Calculated properties

## MoZrCa₂O₆ (P2₁/c)
r2SCAN+U and HSE06 results
frequency of the highest polar LO mode: 746 cm⁻¹

## ZnPtS2 (P-4m2)
r2SCAN+rVV10 results
density: 7.15 g/cc
energy relative to the most stable decomposition products: 41 meV/atom
cohesive energy: 4.19 eV atom⁻¹

## La6AgIn (I4/mmm)
r2SCAN meta-GGA results
average volume per atom: 32.7 Å3/atom

## Co₅ZrSc₄ (P4/mmm)
r2SCAN meta-GGA results
DOS at the Fermi level: 0.36 per eV per atom